Task: estimate the r2SCAN+rVV10 result for orthorhombic BaTeS2 (Imm2).
Answer: EFG V_zz (S) 23.8 ×10²¹ V/m², S quadrupolar asymmetry parameter η_Q 0.13, size of the S NMR quadrupolar coupling C_Q 40.0 MHz and highest NQR transition frequency for S 20.0 MHz